Computed values

r²SCAN run on PdAuSe4 (space group P2/m) finished: interband ε2 (3 eV) = 11, interband ε2 (5 eV) = 4.4
r²SCAN run on La2Ir2Ga (space group Immm) finished: interband ε2 (0.5 eV) = 55, interband ε2 (0.75 eV) = 34, interband ε2 (1 eV) = 32, interband ε2 (1.25 eV) = 29, interband ε2 (1.5 eV) = 20, interband ε2 (2 eV) = 14
r²SCAN run on La₂CoGa₁₀ (space group I4/mmm) finished: interband ε2 (3 eV) = 21, interband ε2 (5 eV) = 9.1
r²SCAN run on Ca4Pd2Zn3 (space group C2/m) finished: interband ε2 (0.5 eV) = 69, interband ε2 (0.75 eV) = 54, interband ε2 (1 eV) = 36, interband ε2 (1.25 eV) = 25, interband ε2 (1.5 eV) = 18, interband ε2 (2 eV) = 8.4
r²SCAN run on TiCrB₄ (space group Immm) finished: interband ε2 (3 eV) = 13, interband ε2 (5 eV) = 9.5
r²SCAN run on U₂PtAl₃ (space group P6₃/mmc) finished: interband ε2 (0.5 eV) = 66, interband ε2 (0.75 eV) = 54, interband ε2 (1 eV) = 42, interband ε2 (1.25 eV) = 43, interband ε2 (1.5 eV) = 30, interband ε2 (2 eV) = 25
r2SCAN+rVV10 run on La₄Sb₂PN₂ (space group C2/m) finished: interband ε2 (0.5 eV) = 3.9, interband ε2 (0.75 eV) = 2.5, interband ε2 (1 eV) = 3.4, interband ε2 (1.25 eV) = 4.6, interband ε2 (1.5 eV) = 4.3, interband ε2 (2 eV) = 3.6
r²SCAN run on TaVSn (space group I4mm) finished: interband ε2 (3 eV) = 19, interband ε2 (5 eV) = 10